{"compound": "melt-quenched amorphous ZrSiO (atomic ratio Zr:Si:O = 16.7:16.7:66.7)", "system": "Hf substituting for Zr (Hf_Zr)", "method": "hybrid DFT (HSE06)", "remark": "this method failed its lab check; a learned potential made the glass", "SD of the (+1/0) level above E_V over sites [eV]": 0.24}
{"compound": "melt-quenched amorphous ScO (atomic ratio Sc:O = 40:60)", "system": "O interstitial (Oᵢ)", "method": "hybrid DFT (HSE06)", "remark": "this method failed its lab check; a learned potential made the glass", "SD of the (+1/0) level above E_V over sites [eV]": 0.22, "SD of the (0/-1) level above E_V over sites [eV]": 0.25, "SD of the (-1/-2) level above E_V over sites [eV]": 0.23, "SD of the (0/-2) level above E_V over sites [eV]": 0.23}
{"compound": "melt-quenched amorphous SiNO (atomic ratio Si:N:O = 40:40:20)", "system": "C at an interstitial site (Cᵢ)", "method": "hybrid DFT (HSE06)", "remark": "this method failed its lab check in oxides; a learned potential made the glass", "SD of the (+2/+1) level above E_V over sites [eV]": 0.44, "SD of the (+1/0) level above E_V over sites [eV]": 0.74, "SD of the (0/-1) level above E_V over sites [eV]": 0.48, "SD of the (-1/-2) level above E_V over sites [eV]": 0.90, "SD of the (+2/0) level above E_V over sites [eV]": 0.56, "SD of the (0/-2) level above E_V over sites [eV]": 0.49}
{"compound": "melt-quenched amorphous NbO (atomic ratio Nb:O = 28.6:71.4)", "system": "W substituting for Nb (W_Nb)", "method": "hybrid DFT (HSE06)", "remark": "this method failed its lab check; a learned potential made the glass; the carrier often lies away from the defect", "SD of the (0/-1) level above E_V over sites [eV]": 0.26, "SD of the (+1/-1) level above E_V over sites [eV]": 0.07, "SD of the (0/-2) level above E_V over sites [eV]": 0.15, "SD of the (+1/-2) level above E_V over sites [eV]": 0.06}
{"compound": "melt-quenched amorphous AlN (atomic ratio Al:N = 50:50)", "system": "Ti substituting for Al (Ti_Al)", "method": "hybrid DFT (HSE06)", "remark": "this method failed its lab check in oxides; a learned potential made the glass", "SD of the (+1/0) level above E_V over sites [eV]": 0.34}
{"compound": "melt-quenched amorphous ZrO (atomic ratio Zr:O = 33.3:66.7)", "system": "Fe at an interstitial site (Feᵢ)", "method": "hybrid DFT (HSE06)", "remark": "this method failed its lab check; a learned potential made the glass", "SD of the (+3/+2) level above E_V over sites [eV]": 0.32, "SD of the (+2/+1) level above E_V over sites [eV]": 0.08, "SD of the (+1/0) level above E_V over sites [eV]": 0.09}
{"compound": "melt-quenched amorphous TeO (atomic ratio Te:O = 33.3:66.7)", "system": "Ag at an interstitial site (Agᵢ)", "method": "hybrid DFT (HSE06)", "remark": "this method failed its lab check; a learned potential made the glass; the carrier often lies away from the defect", "SD of the (+3/+2) level above E_V over sites [eV]": 0.49, "SD of the (+3/+1) level above E_V over sites [eV]": 0.20}
{"compound": "melt-quenched amorphous ZrAlO (atomic ratio Zr:Al:O = 18.2:18.2:63.6)", "system": "W substituting for Zr (W_Zr)", "method": "hybrid DFT (HSE06)", "remark": "this method failed its lab check; a learned potential made the glass", "SD of the (+2/+1) level above E_V over sites [eV]": 0.10, "SD of the (+1/0) level above E_V over sites [eV]": 0.27, "SD of the (0/-1) level above E_V over sites [eV]": 0.51}
{"compound": "melt-quenched amorphous AlHfO (atomic ratio Al:Hf:O = 25:12.5:62.5)", "system": "H substituting for O (H_O)", "method": "hybrid DFT (HSE06)", "remark": "this method failed its lab check; a learned potential made the glass; the carrier often lies away from the defect", "SD of the (+1/0) level above E_V over sites [eV]": 0.23, "SD of the (0/-1) level above E_V over sites [eV]": 0.54, "SD of the (+1/-1) level above E_V over sites [eV]": 0.32}
{"compound": "melt-quenched amorphous SiO (atomic ratio Si:O = 33.3:66.7)", "system": "holes trapped by the film itself", "method": "hybrid DFT (HSE06)", "remark": "this method failed its lab check; a learned potential made the glass; HSE06 spreads holes too much in silica; often metastable", "SD of the (+2/0) level above E_V over sites [eV]": 0.09}
{"compound": "melt-quenched amorphous InGaZnO (atomic ratio In:Ga:Zn:O = 14.3:14.3:14.3:57.1)", "system": "Ag substituting for In (Ag_In)", "method": "hybrid DFT (HSE06)", "remark": "this method failed its lab check; a learned potential made the glass", "SD of the (+1/0) level above E_V over sites [eV]": 0.34, "SD of the (0/-1) level above E_V over sites [eV]": 0.18, "SD of the (-1/-2) level above E_V over sites [eV]": 0.27}
{"compound": "melt-quenched amorphous LaSiO (atomic ratio La:Si:O = 18.2:18.2:63.6)", "system": "C at an interstitial site (Cᵢ)", "method": "hybrid DFT (HSE06)", "remark": "this method failed its lab check; a learned potential made the glass; often metastable", "SD of the (+1/0) level above E_V over sites [eV]": 0.50}
{"compound": "melt-quenched amorphous HfO (atomic ratio Hf:O = 33.3:66.7)", "system": "Pt at an interstitial site (Ptᵢ)", "method": "hybrid DFT (HSE06)", "remark": "this method failed its lab check; a learned potential made the glass", "SD of the (+2/0) level above E_V over sites [eV]": 0.15}
{"compound": "melt-quenched amorphous GeAsSe (atomic ratio Ge:As:Se = 20:30:50)", "system": "electrons trapped by the film itself", "method": "hybrid DFT (HSE06)", "remark": "this method missed its lab check; a learned potential made the glass", "SD of the (0/-1) level above E_V over sites [eV]": 0.15, "SD of the (-1/-2) level above E_V over sites [eV]": 0.14, "SD of the (0/-2) level above E_V over sites [eV]": 0.14}
{"compound": "melt-quenched amorphous TiO (atomic ratio Ti:O = 33.3:66.7)", "system": "Hf substituting for Ti (Hf_Ti)", "method": "hybrid DFT (HSE06)", "remark": "this method failed its lab check; a learned potential made the glass; the carrier often lies away from the defect", "SD of the (0/-1) level above E_V over sites [eV]": 0.09}